Crystal  Space group  Functional  Result
ScMnNi  Imma  r²SCAN  N_3d(EF) of Sc in states/(eV·Sc atom) 0.58; N_3d(EF) of Mn in states/(eV·Mn atom) 0.44; N_3d(EF) of Ni in states/(eV·Ni atom) 0.26
Ca₂Ra₂Sb₂O  #139  r²SCAN+rVV10 shifted to the HSE06 gap  calculated absorption onset energy minus bandgap 0.02 eV; direct absorption onset at α = 10 μm⁻¹ 2.56 eV; α_direct at λ = 589 nm 5.9 per μm; photovoltaic efficiency limit of a 0.5 μm film from direct optical transitions 30.0 %